First-principles data

ordered Mg0.75Cd0.25O (Imm2, no. 44) by rMS-RPBEl (remark: doubtful: it includes the strain energy of another functional's geometry) => formation enthalpy -2.1 eV atom⁻¹
VBO4 (I4_1/amd, no. 141), carriers: holes by PBEsol, with the gap widened to HSE06's => ion-clamped dielectric constant (E_g increased to the HSE06 value) 8.0, static relative permittivity ε_r with the bandgap opened to match HSE06 22.8
CuAu-type In0.5Ga0.5As, C–Si defect pair (C_As–Si_In), ordered alloy structure by HSE06 (remark: C_As–Si_In(0) can rearrange into a lower defect) => spin magnetic moment in the 0 charge state 0 μB
RhZn5 (Cmmm, no. 65) by r2SCAN => elastic modulus c11 175 GPa, elastic modulus c12 88.3 GPa, elastic modulus c13 122 GPa, elastic modulus c22 164 GPa, elastic modulus c23 117 GPa, elastic modulus c33 153 GPa
La2Ag2Au3 (Cmcm, no. 63) by r2SCAN => formation enthalpy -0.6 eV atom⁻¹
Sc4AuCBi (Cmcm, no. 63) by r2SCAN => interband contribution to ε_2 at 3 eV 13, interband contribution to ε_2 at 5 eV 8.2
beta-Ga2O3 (C2/m), N on O's site next to Si on Ga's site by HSE06 (remark: the host may rearrange around N_O–Si_Ga(+6); N_O–Si_Ga(+6) may not be converged) => complex binding energy for Fermi level at the host's own trapped hole's level (energy cost of separating the pair) -1.36 eV
Mn2RuAl2Ge (P4/mmm) by r2SCAN => modulus of rigidity 65 GPa, modulus of elasticity 164 GPa
SrCoWO6 (C2, no. 5) by r²SCAN+U => average spin moment per Co atom including induced moments 1 μB
tetragonal PbTiO3(100) on top of cubic BN(100) by r²SCAN+rVV10 => work per unit area to separate the interface into two free surfaces 2.89 J m-2, minimum atom–atom distance between film and substrate 1.37 Å, interfacial dipole energy -0.68 eV
Y14ScZr (P4/mmm) by r2SCAN => formation enthalpy 0.1 eV atom⁻¹
AgBiS2 (silver bismuth disulfide) (R-3m, no. 166) by r2SCAN => S-site V_zz -0.33 ×10²¹ V/m², S quadrupolar asymmetry parameter η_Q 0.00, modulus of the sulfur nuclear quadrupole coupling e²Qq/h 0.556 MHz, highest S NQR frequency 0.278 MHz